Calculated properties

| crystal | space group | case | theory | result |
|---|---|---|---|---|
| columbium (Nb) | Im-3m | under uniaxial strain of +1.5% in the [001] direction | DFT-PBEsol | resistivity–mean free path product in the basal plane 3.816 10⁻¹⁶ Ω m²; c-axis resistivity scaling figure of merit (ρ0λ) 3.910 10⁻¹⁶ Ω m²; E(ε) − E(0) 2.215 meV per atom; longitudinal stress in uniaxial tension (+) or compression (−) 2.504 GPa |
| Pd2Nb | I4/mmm | - | DFT (r2SCAN) | resistivity–mean free path product in the basal plane 14.20 10⁻¹⁶ Ω m²; c-axis resistivity scaling figure of merit (ρ0λ) 11.09 10⁻¹⁶ Ω m² |
| VTaNb | I4mm | - | DFT (r2SCAN) | resistivity–mean free path product in the basal plane 4.277 10⁻¹⁶ Ω m²; c-axis resistivity scaling figure of merit (ρ0λ) 6.825 10⁻¹⁶ Ω m² |
| TaScMg | I4mm | at the lattice parameters of MgScZr | DFT-PBEsol | resistivity–mean free path product in the basal plane 11.91 10⁻¹⁶ Ω m²; c-axis resistivity scaling figure of merit (ρ0λ) 61.38 10⁻¹⁶ Ω m² |
| NiNbSi | P6_3mc | - | DFT-PBEsol | resistivity–mean free path product in the basal plane 38.68 10⁻¹⁶ Ω m²; c-axis resistivity scaling figure of merit (ρ0λ) 9.818 10⁻¹⁶ Ω m²; isotropic Poisson ratio (VRH) 0.297; isotropic aggregate VP 6.676 km s⁻¹; transverse acoustic velocity vT in polycrystalline form 3.590 km s⁻¹; θD^el 501.0 K |
| Al2Co2Ge | P-3m1 | - | DFT-PBEsol | resistivity–mean free path product in the basal plane 8.456 10⁻¹⁶ Ω m²; c-axis resistivity scaling figure of merit (ρ0λ) 16.37 10⁻¹⁶ Ω m²; isotropic Poisson ratio (VRH) 0.257; isotropic aggregate VP 6.848 km s⁻¹; transverse acoustic velocity vT in polycrystalline form 3.917 km s⁻¹; θD^el 548.5 K |
| LaAl2SiSn | P3m1 | - | DFT-PBEsol | resistivity–mean free path product in the basal plane 14.02 10⁻¹⁶ Ω m²; isotropic Poisson ratio (VRH) 0.326; isotropic aggregate VP 4.644 km s⁻¹; transverse acoustic velocity vT in polycrystalline form 2.360 km s⁻¹; θD^el 273.7 K |
| ZnRu3V2 | P4/mmm | - | DFT-PBEsol | resistivity–mean free path product in the basal plane 10.96 10⁻¹⁶ Ω m²; c-axis resistivity scaling figure of merit (ρ0λ) 81.00 10⁻¹⁶ Ω m²; isotropic Poisson ratio (VRH) 0.302; isotropic aggregate VP 6.320 km s⁻¹; transverse acoustic velocity vT in polycrystalline form 3.368 km s⁻¹; θD^el 474.5 K |